Dy2AlSi2 in Immm was studied in PBEsol, Reuss's bound at 300 K, where its Reuss-averaged bulk modulus at room temperature (PBEsol) equals 92 GPa.

Within PBEsol, Reuss's bound at 300 K, orthorhombic LiNi<sub>2</sub>Ga<sub>3</sub> in Immm is found to have a Reuss-averaged bulk modulus at room temperature (PBEsol) of 111.7 GPa.

tetragonal Gd<sub>2</sub>Ir<sub>5</sub>Be<sub>2</sub>Sn in P4/mbm was studied in PBEsol, Reuss's bound at 300 K, where its Reuss-averaged bulk modulus at room temperature (PBEsol) equals 179 GPa.

tetragonal YNiC in P4<sub>2</sub>/mmc was studied in PBEsol, Reuss's bound at 300 K, where its Reuss-averaged bulk modulus at room temperature (PBEsol) equals 138.1 GPa.

tetragonal LuThRh<sub>8</sub>B<sub>8</sub> in P-4m2 was studied in PBEsol, Reuss's bound at 300 K, where its Reuss-averaged bulk modulus at room temperature (PBEsol) equals 245.8 GPa.

CaPbSn in R3m was studied in PBEsol, Reuss's bound at 300 K, where its Reuss-averaged bulk modulus at room temperature (PBEsol) equals 34 GPa.

Within PBEsol, Reuss's bound at 300 K, trigonal BaNb<sub>2</sub>O<sub>6</sub> in P-3 is found to have a Reuss-averaged bulk modulus at room temperature (PBEsol) of 77 GPa.

orthorhombic Hf<sub>2</sub>TiN in Amm2 was studied in PBEsol, Reuss's bound at 300 K, where its Reuss-averaged bulk modulus at room temperature (PBEsol) equals 147 GPa.